{"compound": "MgTiRhTl", "space_group": "F-43m, #216", "method": "PET-OMat-S+D3(BJ) (machine-learned potential)", "lowest optical phonon at the zone centre (negative if imaginary) [cm⁻¹]": 149.4, "mean lattice thermal conductivity at 300 K [W/(m K)]": 2.159, "mean lattice thermal conductivity at 300 K with a single isotope of each element [W/(m K)]": 2.166}
{"compound": "In3AlAs3Sb", "space_group": "Pmm2", "system": "at 1.5 GPa", "method": "HSE", "lowest optical phonon at the zone centre (negative if imaginary) [cm⁻¹]": 42.14}
{"compound": "POFCl2", "space_group": "P21/c", "system": "at 2 GPa", "method": "MACE-MPA-0+D3(BJ) (machine-learned potential)", "lowest optical phonon at the zone centre (negative if imaginary) [cm⁻¹]": 44.64}
{"compound": "Zr₈Co₂CuNi", "space_group": "P422, #89", "method": "r²SCAN", "lowest optical phonon at the zone centre (negative if imaginary) [cm⁻¹]": 87.26}
{"compound": "Ti₂Sn", "space_group": "P6₃/mmc, #194", "method": "LDA", "lowest optical phonon at the zone centre (negative if imaginary) [cm⁻¹]": 71.63}
{"compound": "LaFeGe", "space_group": "I4₁md, #109", "method": "r²SCAN", "remark": "not the ground state", "lowest optical phonon at the zone centre (negative if imaginary) [cm⁻¹]": -227.7}
{"compound": "InGa3P2Sb2", "space_group": "Pm", "method": "r²SCAN", "lowest optical phonon at the zone centre (negative if imaginary) [cm⁻¹]": 24.10}
{"compound": "HfIrRh2", "space_group": "P4/mmm", "method": "PET-OMAD-S (machine-learned potential)", "lowest optical phonon at the zone centre (negative if imaginary) [cm⁻¹]": 120.9}